crystal	space group	method	result
Al6PtTb2Si4	R-3m, No. 166	r2SCAN meta-GGA	unit cell volume (hexagonal axes) 759.7 Å³; number of atoms in the cell 39
Fe3GeH	Pm-3m, No. 221	r2SCAN meta-GGA	unit-cell volume 51.45 Å³; number of formula units Z 1; volume per atom 10.29 Å³
Ge2Ga2Te5	P-3m1, No. 164	rev-vdW-DF2	unit cell volume 244.4 Å³; number of formula units Z 1
Al3Pt2IrTh3	P-62m, No. 189	DFT (PBEsol)	cell volume V (9 atoms) 185.5 Å³